{"compound": "rubidium titanium fluoride RbTiF5", "space_group": "Imma", "method": "a symmetry test for polarity (on r2SCAN's structure)", "ideal switching field [MV/cm]": 0}